Computed values

trigonal GaNaCs2Cl6 (P-3m1) by r2SCAN+rVV10 => Cs 5p electron count per atom (filled states) 6.0, centre of gravity of the occupied Cs 5p states with respect to the top of the valence band -5.90 eV, Ga 4s electron count per atom (filled states) 0.9, centre of gravity of the occupied Ga 4s states with respect to the top of the valence band -6.60 eV, Ga 4p electron count per atom (filled states) 1.6, Cl 3p electron count per atom (filled states) 5.6
orthorhombic Zn2ScY2 (Immm) by r2SCAN => Y 4d electron count per atom (filled states) 2.3, Y 4d-band center vs. E_F (occupied states) -1.19 eV, Sc 3d electron count per atom (filled states) 1.9, Sc 3d-band center vs. E_F (occupied states) -0.97 eV, Zn 3d electron count per atom (filled states) 9.9, Zn 3d-band center vs. E_F (occupied states) -7.12 eV
monoclinic Sc4AsPTe2 (P2/m) by r2SCAN => Sc 3d electron count per atom (filled states) 1.9, Sc 3d-band center vs. E_F (occupied states) -2.92 eV, As 4s electron count per atom (filled states) 1.6, As 4s-band center vs. E_F (occupied states) -11.53 eV, As 4p electron count per atom (filled states) 4.1, As 4p-band center vs. E_F (occupied states) -3.42 eV
PbMg3(CO3)4 (R32) by r2SCAN => O 2p electron count per atom (filled states) 4.9, centre of gravity of the occupied O 2p states with respect to the top of the valence band -3.63 eV
La5AlSn2 (I4/mcm) by r2SCAN => Sn 5s electron count per atom (filled states) 1.3, Sn 5s-band center vs. E_F (occupied states) -7.16 eV, Sn 5p electron count per atom (filled states) 2.8, Sn 5p-band center vs. E_F (occupied states) -1.90 eV
rhombohedral ZnCd2TeO6 (R3) by r2SCAN => Cd 4d electron count per atom (filled states) 9.9, centre of gravity of the occupied Cd 4d states with respect to the top of the valence band -6.35 eV, Zn 3d electron count per atom (filled states) 9.9, centre of gravity of the occupied Zn 3d states with respect to the top of the valence band -4.21 eV, Te 5s electron count per atom (filled states) 0.7, centre of gravity of the occupied Te 5s states with respect to the top of the valence band -9.59 eV
tetragonal Al2Pt3 (I4/mmm) by r2SCAN => Pt 5d electron count per atom (filled states) 9.1, Pt 5d-band center vs. E_F (occupied states) -3.86 eV, Al 3p electron count per atom (filled states) 2.2, Al 3p-band center vs. E_F (occupied states) -5.17 eV
Na2BiInSe4 (P2/m) by r2SCAN+rVV10 => Se 4p electron count per atom (filled states) 4.8, centre of gravity of the occupied Se 4p states with respect to the top of the valence band -1.99 eV
Ba5Zn2(BO3)4F2 (C2/c) by r2SCAN => Ba 5p electron count per atom (filled states) 5.9, centre of gravity of the occupied Ba 5p states with respect to the top of the valence band -10.81 eV, Zn 3d electron count per atom (filled states) 9.9, centre of gravity of the occupied Zn 3d states with respect to the top of the valence band -4.46 eV, B 2p electron count per atom (filled states) 1.1, centre of gravity of the occupied B 2p states with respect to the top of the valence band -4.28 eV
monoclinic InBa2F7 (P2_1/c) by r2SCAN => F 2p electron count per atom (filled states) 5.7, centre of gravity of the occupied F 2p states with respect to the top of the valence band -1.04 eV
cubic In2Sc6CO (Fm-3m) by r2SCAN => Sc 3d electron count per atom (filled states) 1.8, Sc 3d-band center vs. E_F (occupied states) -2.24 eV, In 5s electron count per atom (filled states) 1.2, In 5s-band center vs. E_F (occupied states) -6.32 eV, In 5p electron count per atom (filled states) 2.9, In 5p-band center vs. E_F (occupied states) -2.15 eV
tetragonal Pt8Ni4Y (I4/mmm) by r2SCAN => Y 4d electron count per atom (filled states) 2.0, Y 4d-band center vs. E_F (occupied states) -3.35 eV, Ni 3d electron count per atom (filled states) 8.7, Ni 3d-band center vs. E_F (occupied states) -2.26 eV, Pt 5d electron count per atom (filled states) 9.0, Pt 5d-band center vs. E_F (occupied states) -3.36 eV
Y10OsAl3 (P63/mmc) by r2SCAN => Y 4d electron count per atom (filled states) 2.0, Y 4d-band center vs. E_F (occupied states) -1.37 eV, Os 5d electron count per atom (filled states) 7.2, Os 5d-band center vs. E_F (occupied states) -2.30 eV, Al 3p electron count per atom (filled states) 2.4, Al 3p-band center vs. E_F (occupied states) -1.86 eV
tetragonal GaNiCoV (I-4m2) by r2SCAN => V 3d electron count per atom (filled states) 4.0, V 3d-band center vs. E_F (occupied states) -2.30 eV, Co 3d electron count per atom (filled states) 7.8, Co 3d-band center vs. E_F (occupied states) -2.69 eV, Ni 3d electron count per atom (filled states) 8.8, Ni 3d-band center vs. E_F (occupied states) -2.99 eV
CaLa2TiO6 (R-3) by r2SCAN => O 2p electron count per atom (filled states) 4.9, centre of gravity of the occupied O 2p states with respect to the top of the valence band -1.67 eV
monoclinic CdHF3 (P2_1/c) by r2SCAN => Cd 4d electron count per atom (filled states) 10, centre of gravity of the occupied Cd 4d states with respect to the top of the valence band -4.45 eV, H 1s electron count per atom (filled states) 0.3, centre of gravity of the occupied H 1s states with respect to the top of the valence band -5.79 eV, F 2p electron count per atom (filled states) 5.7, centre of gravity of the occupied F 2p states with respect to the top of the valence band -1.77 eV
C15 HfW2 (Fd-3m) by r2SCAN => Hf 5d electron count per atom (filled states) 3.0, Hf 5d-band center vs. E_F (occupied states) -1.82 eV, W 5d electron count per atom (filled states) 5.0, W 5d-band center vs. E_F (occupied states) -2.42 eV
monoclinic Ti3Sc2Ge4 (P2_1/c) by r2SCAN => Ge 4p electron count per atom (filled states) 3.2, Ge 4p-band center vs. E_F (occupied states) -2.92 eV
monoclinic Bi2Se3 (P2_1/m) by r2SCAN+rVV10 => Bi 6s electron count per atom (filled states) 2.0, centre of gravity of the occupied Bi 6s states with respect to the top of the valence band -10.12 eV, Bi 6p electron count per atom (filled states) 2.3, Se 4p electron count per atom (filled states) 4.5, centre of gravity of the occupied Se 4p states with respect to the top of the valence band -2.04 eV
monoclinic AlGa8Ag2 (C2/m) by r2SCAN => Ag 4d electron count per atom (filled states) 9.7, Ag 4d-band center vs. E_F (occupied states) -5.62 eV, Ga 4s electron count per atom (filled states) 1.1, Ga 4s-band center vs. E_F (occupied states) -5.97 eV, Ga 4p electron count per atom (filled states) 2.0, Ga 4p-band center vs. E_F (occupied states) -3.83 eV
Sc4IrIn3 (P4/mmm) by r2SCAN => In 5p electron count per atom (filled states) 2.5, In 5p-band center vs. E_F (occupied states) -2.59 eV
triclinic Ti11O14 (P-1) by r2SCAN+U => Ti 3d electron count per atom (filled states) 2.4, centre of gravity of the occupied Ti 3d states with respect to the top of the valence band -3.20 eV, O 2p electron count per atom (filled states) 5.0, centre of gravity of the occupied O 2p states with respect to the top of the valence band -6.02 eV
monoclinic C6H5FeO5S (C2/c) by r2SCAN+rVV10 => Fe 3d electron count per atom (filled states) 6.9, centre of gravity of the occupied Fe 3d states with respect to the top of the valence band -2.11 eV, H 1s electron count per atom (filled states) 0.6, centre of gravity of the occupied H 1s states with respect to the top of the valence band -5.68 eV, C 2p electron count per atom (filled states) 2.4, centre of gravity of the occupied C 2p states with respect to the top of the valence band -6.02 eV
monoclinic AcKRb2Cl6 (P2_1/c) by r2SCAN+rVV10 => Rb 4p electron count per atom (filled states) 6.0, centre of gravity of the occupied Rb 4p states with respect to the top of the valence band -8.11 eV, K 3p electron count per atom (filled states) 6.0, centre of gravity of the occupied K 3p states with respect to the top of the valence band -10.61 eV, Ac 6d electron count per atom (filled states) 1.6, Ac 5f electron count per atom (filled states) 0.5
rhombohedral Cr3Li3SiO8 (R-3m) by r2SCAN+U => Cr 3d electron count per atom (filled states) 4.1, centre of gravity of the occupied Cr 3d states with respect to the top of the valence band -2.21 eV, Si 3p electron count per atom (filled states) 0.8, centre of gravity of the occupied Si 3p states with respect to the top of the valence band -5.64 eV, O 2p electron count per atom (filled states) 5.1, centre of gravity of the occupied O 2p states with respect to the top of the valence band -3.61 eV
orthorhombic MnCu2O4 (Fdd2) by r2SCAN+U => Cu 3d electron count per atom (filled states) 9.1, centre of gravity of the occupied Cu 3d states with respect to the top of the valence band -4.25 eV, Mn 3d electron count per atom (filled states) 4.9, centre of gravity of the occupied Mn 3d states with respect to the top of the valence band -3.75 eV, O 2p electron count per atom (filled states) 5.0, centre of gravity of the occupied O 2p states with respect to the top of the valence band -3.41 eV
orthorhombic InNiY (Pnma) by r2SCAN => Y 4d electron count per atom (filled states) 2.1, Y 4d-band center vs. E_F (occupied states) -2.20 eV, Ni 3d electron count per atom (filled states) 8.9, Ni 3d-band center vs. E_F (occupied states) -1.77 eV, In 5s electron count per atom (filled states) 1.2, In 5s-band center vs. E_F (occupied states) -6.12 eV
trigonal CdAg2Cs3Cl9 (P-3m1) by r2SCAN+rVV10 => Cl 3p electron count per atom (filled states) 5.6, Cl 3p-band center vs. E_F (occupied states) -2.16 eV
tetragonal InPd2Hf2Sb (I-42d) by r2SCAN => Hf 5d electron count per atom (filled states) 2.9, centre of gravity of the occupied Hf 5d states with respect to the top of the valence band -2.36 eV, Pd 4d electron count per atom (filled states) 9.1, centre of gravity of the occupied Pd 4d states with respect to the top of the valence band -4.17 eV, In 5s electron count per atom (filled states) 1.1, centre of gravity of the occupied In 5s states with respect to the top of the valence band -5.93 eV
BaAuSb (I41md) by r2SCAN+rVV10 => Sb 5p electron count per atom (filled states) 4.4, Sb 5p-band center vs. E_F (occupied states) -2.55 eV
tetragonal AuPd6Nb (P4/mmm) by r2SCAN => Nb 4d electron count per atom (filled states) 3.9, Nb 4d-band center vs. E_F (occupied states) -3.25 eV, Pd 4d electron count per atom (filled states) 9.3, Pd 4d-band center vs. E_F (occupied states) -2.79 eV, Au 5d electron count per atom (filled states) 9.7, Au 5d-band center vs. E_F (occupied states) -3.94 eV
Y3Cu2Ge4 (C2/m) by r2SCAN => Y 4d electron count per atom (filled states) 2.1, Y 4d-band center vs. E_F (occupied states) -2.55 eV, Cu 3d electron count per atom (filled states) 9.7, Cu 3d-band center vs. E_F (occupied states) -3.71 eV, Ge 4s electron count per atom (filled states) 1.3, Ge 4s-band center vs. E_F (occupied states) -9.24 eV